{"formula": "CaAg2", "sg": "P6/mmm, No. 191", "xc": "r2SCAN meta-GGA", "density of states at the Fermi energy [per eV per atom]": 0.35}
{"formula": "Ca2RhIr3", "sg": "R-3m, No. 166", "xc": "r2SCAN meta-GGA", "density of states at the Fermi energy [per eV per atom]": 0.72}
{"formula": "Sr2AgSi2", "sg": "C2/m, No. 12", "xc": "r2SCAN meta-GGA", "density of states at the Fermi energy [per eV per atom]": 0.47}
{"formula": "ScHfCu2Al4", "sg": "Amm2", "xc": "r2SCAN meta-GGA", "density of states at the Fermi energy [per eV per atom]": 0.49}
{"formula": "SrCa2Ge4", "sg": "Immm", "xc": "r2SCAN meta-GGA", "density of states at the Fermi energy [per eV per atom]": 0.37}
{"formula": "NdNi2Al3", "sg": "P6/mmm, No. 191", "xc": "r2SCAN meta-GGA", "density of states at the Fermi energy [per eV per atom]": 0.56}
{"formula": "Nb10Ga3Sn3", "sg": "Fmm2, No. 42", "xc": "r2SCAN meta-GGA", "density of states at the Fermi energy [per eV per atom]": 0.65}
{"formula": "Ni5SiBi", "sg": "P4/mmm", "xc": "r2SCAN meta-GGA", "density of states at the Fermi energy [per eV per atom]": 0.49}
{"formula": "Ta3Fe", "sg": "P4/mmm, No. 123", "xc": "r2SCAN meta-GGA", "density of states at the Fermi energy [per eV per atom]": 0.58}
{"formula": "Ca2Pd3GaAl4", "sg": "P-4m2, No. 115", "xc": "r2SCAN meta-GGA", "density of states at the Fermi energy [per eV per atom]": 0.47}
{"formula": "La2PdGe", "sg": "Amm2, No. 38", "xc": "r2SCAN meta-GGA", "density of states at the Fermi energy [per eV per atom]": 0.33}
{"formula": "cubic perovskite BaGeO3", "xc": "r2SCAN meta-GGA", "density of states at the Fermi energy [per eV per atom]": 0.007}
{"formula": "Ru2ZrAl", "sg": "P4/mmm", "xc": "r2SCAN meta-GGA", "density of states at the Fermi energy [per eV per atom]": 0.51}
{"formula": "Sc2NbMn5B2", "sg": "P4/mbm, No. 127", "xc": "r2SCAN meta-GGA", "density of states at the Fermi energy [per eV per atom]": 0.52}
{"formula": "CaLaPd8B2", "sg": "P6/mmm, No. 191", "xc": "r2SCAN meta-GGA", "density of states at the Fermi energy [per eV per atom]": 0.32}
{"formula": "Ir3Bi2S2", "sg": "C2/m", "xc": "r2SCAN meta-GGA", "density of states at the Fermi energy [per eV per atom]": 0.34}
{"formula": "PtCu3Zn4", "sg": "Pmma, No. 51", "xc": "r2SCAN meta-GGA", "density of states at the Fermi energy [per eV per atom]": 0.28}
{"formula": "La3Mg7Sn4", "sg": "C2/m, No. 12", "xc": "r2SCAN meta-GGA", "density of states at the Fermi energy [per eV per atom]": 0.29}
{"formula": "Au5Zn2Al", "sg": "Pbam, No. 55", "xc": "r2SCAN meta-GGA", "density of states at the Fermi energy [per eV per atom]": 0.24}
{"formula": "La3Zn3Ga8", "sg": "C2/m, No. 12", "xc": "r2SCAN meta-GGA", "density of states at the Fermi energy [per eV per atom]": 0.34}
{"formula": "Hf8Pd3Zn", "sg": "P4/mmm, No. 123", "xc": "r2SCAN meta-GGA", "density of states at the Fermi energy [per eV per atom]": 0.55}
{"formula": "Zr6TaRh5", "sg": "Immm, No. 71", "xc": "r2SCAN meta-GGA", "density of states at the Fermi energy [per eV per atom]": 0.76}
{"formula": "ScHfAg", "sg": "C2/m, No. 12", "xc": "r2SCAN meta-GGA", "density of states at the Fermi energy [per eV per atom]": 0.72}
{"formula": "CrV2Se6", "sg": "C2/m", "xc": "r2SCAN+rVV10", "density of states at the Fermi energy [per eV per atom]": 0.35}